DFT results

With r2SCAN meta-GGA, we obtain for Ti4ZnBi (Cmmm) a G-modulus of 33.3 GPa, a tensile modulus of 90.4 GPa, a Poisson's ratio ν of 0.36, a mass density of 7.21 g/cm^3, a bulk modulus of elasticity of 104 GPa and a universal anisotropic index of 25.
With r²SCAN+rVV10, we obtain for GeSiTe₃ (P-31m) (evaluated at temperature T = 300 K) (remark: metallic, and in good metals electrons carry most of the heat; the lattice part leaves out scattering by electrons, so may be too high) a lattice thermal conductivity along the a axis within a single 100 nm grain of 2.2 W/(m·K), a lattice thermal conductivity κL of an individual 100 nm crystallite along the b axis of 2.2 W/(m·K) and a lattice thermal conductivity along the c axis within a single 100 nm grain of 0.60 W/(m·K).
Calculations on Th₂NBr₃ (C2/m) with r²SCAN+rVV10 shifted to the HSE06 gap yield a calculated energy difference ΔE (absorption onset minus band gap) of 0.08 eV, a direct absorption edge (α = 10 μm⁻¹) of 0.94 eV, a direct contribution to the absorption coefficient at 589 nm of 17 per μm and a photovoltaic efficiency limit of a 0.5 μm film from direct optical transitions of 23.3 %.
Calculations on Tl₃CdPu₂S₆ (C2/m) with r²SCAN+rVV10 yield an electron effective mass along [010] of 5.4 m₀.
Calculations on a (100)-oriented film of LaRhPdP₂ (≈8-Å-thick layer with the outermost La substituted by Y, indices in the ordered crystal's lattice basis) with PBEsol+SOC yield a density of electronic states g(E) within roughly 0.2 eV on either side of the Fermi level of 0.612 states/eV per atom.
Calculations on Ag on Cd's site in wurtzite CdTe (P63mc) (in the growth that favours it most) with r²SCAN+rVV10 with HSE06 band edges yield a formation energy E_f of the defect with charge 0 for a Fermi level at the top of the valence band of 0.94 eV and a formation energy E_f of the defect with charge -1 for a Fermi level at the top of the valence band of 1.07 eV.
With r2SCAN meta-GGA, we obtain for Sn₂TiSe₆ (P-31m) (remark: doubtful: it includes the strain energy of another functional's geometry) a formation energy per atom of -0.65 eV atom⁻¹.
Calculations on Sr3Mg4Si4 (Immm) with r2SCAN meta-GGA yield a 3p-projected electron count per Si site in the occupied bands of 4.2 and a mean energy of the filled silicon 3p states measured from the Fermi level of -2.29 eV.